r2SCAN+SOC gives mobile electrons in Zr₆O₁₁ (space group Pmm2) (remark: The undoped crystal's own electrons and holes change the coefficient by 10 μV/K or more up to 10¹⁸ per cm³ at 600 K and up to 10¹⁹ at 900 K, and the second set's often at heavier doping and lower temperature too. Those values hang on the gap, and on giving electrons and holes the same relaxation time. r2SCAN usually makes a gap too narrow. HSE06 gives these bands a gap of 1.15 eV) a highest power factor normalised by the relaxation time at 300 K of 6.6 ×10¹⁰ W/(m K² s), a highest power factor normalised by the relaxation time at 600 K of 12 ×10¹⁰ W/(m K² s) and a highest power factor normalised by the relaxation time at 900 K of 15 ×10¹⁰ W/(m K² s).
r2SCAN+U predicts that FeP₂O₇ (space group P-1) has a principal EFG component Vzz at the Fe site of -6.70 ×10²¹ V/m² and a quadrupole asymmetry parameter for iron of 0.55.
PET-OMAD-S (machine-learned potential) predicts that K₂HgSnTe₄ (space group I-42m) has a C44 of 4.61 GPa, a Poisson's ratio (Voigt–Reuss–Hill average) of 0.300, a speed of sound (longitudinal, polycrystalline) of 2.311 km s⁻¹, a polycrystalline transverse sound velocity of 1.236 km s⁻¹ and a θD from the mean sound velocity of 128.2 K.
PBEsol predicts that B₂NP (space group R3m) has an a-axis length of 2.900 Å, a unit cell dimension c of 28.54 Å, a ρ_calc of 3.192 g/cm3 and a mean NN distance of 1.685 Å.
HSE06 predicts that Yb(NH2)2 (space group I41/amd) has a computed minimum vertical gap between the valence and conduction bands of 0.58 eV.
MACE-MPA-0 (machine-learned potential) gives CuAu₂AsSe₄ (space group I-42m) a C44 of 7.33 GPa, a frequency of the highest optical mode at Γ in the computed cell of 180.7 cm⁻¹, a Poisson's ratio (Voigt–Reuss–Hill average) of 0.450, a speed of sound (longitudinal, polycrystalline) of 2.883 km s⁻¹, a polycrystalline transverse sound velocity of 0.872 km s⁻¹ and a θD from the mean sound velocity of 101.1 K.
r2SCAN predicts that a randomly mixed alloy of Hf₀.₇₅Ti₀.₂₅B₂ (space group P6/mmm) has a ΔE_mix of 17.7 meV atom⁻¹, a symmetric Margules parameter W of 0.283 eV per shared site, a ρ_calc of 9.68 g/cm3 and a relative volume deviation from Vegard's law of 0.5 %.
HSE06 predicts that Fr₂KPdF₆ (space group I4/mmm) has a computed electronic band gap of 2.92 eV.
r2SCAN predicts that Sr₂Ga₃Al₄Sn (space group P-4m2) has a reflectivity at 450 nm of 63 %, a reflectivity at 550 nm of 59 %, a reflectivity at 633 nm of 58 % and a reflectivity at 650 nm of 58 %.
r2SCAN gives Cu₅ZnO₈ (space group F-43m) an incompressibility of 187 GPa.
r2SCAN+U+rVV10 gives K₂NiCl₄ (space group I4/mmm) an ab-plane hole mass of 3.6 m₀ and a hole mass parallel to the c-axis of 2.4 m₀.
r2SCAN predicts that FrK₂CoO₂ (space group I4/mmm) has a Neel temperature of 2.1 K, a mean-field ordering temperature of 8.6 K and a Curie–Weiss temperature of -28 K.
HSEsol predicts that a (0001) film of Gd2O3 (about 12 Å thick, with Se for the outermost O) has a highest spin moment of any atom of 6.882 μB.
PBEsol predicts that Ag substituting for Ni in L10 NiPt (space group P4/mmm) (12.5% Ag) has a density of electronic states g(E) within roughly 0.4 eV on either side of the Fermi level of 1.444 states/eV per atom, a spin polarisation near the Fermi level of -33.52 %, a cell spin magnetic moment of 7.237 μB and a highest spin moment of any atom of 0.741 μB.
PBEsol gives hexagonal Mn3Sn (space group P63/mmc) (at 2 GPa) a total magnetic moment per atom of 1.23 μ_B/atom.
r2SCAN predicts that CsRu2Ir2Ga2As2 (space group P-4m2) has an E_form of -0.34 eV per atom.
r2SCAN gives MgCoZn (space group Imma) a density of states at the Fermi level of 0.36 per eV per atom.
r2SCAN+rVV10 predicts that Er(OH)Se (space group P6₃mc) has a ρ_calc of 7.10 g/cm3 and a signed distance to the hull of all other phases (positive above) of 4 meV atom⁻¹.
r2SCAN+U predicts that Fe2(CO3)3 (space group R3) has a total magnetic moment per atom of 0.00 μ_B/atom.
r2SCAN predicts that ruthenium monophosphide (space group Pnma) has an average Bader charge of Ru of 0.15 e and an average Bader charge of P of -0.15 e.
WC gives Sc2ZrIn (space group Pmm2) a density of electronic states g(E) within roughly 0.2 eV on either side of the Fermi level of 0.962 states/eV per atom and an avg. Fermi velocity vF of 2.269 10⁵ m/s.
PBEsol predicts that Sc₂IrPd (space group Cmmm) has a density of electronic states g(E) within roughly 0.4 eV on either side of the Fermi level of 0.570 states/eV per atom.
rev-vdW-DF2 gives PdAs₂Te₂ (space group R-3m) a cell volume per atom of 23.5 A^3/atom.
r2SCAN gives FeH3 (space group Pm-3m) an ωp of 5.28 eV, an RMS Fermi velocity of 4.10 ×10⁵ m/s and a ρλ of 7.41 ×10⁻¹⁶ Ω m².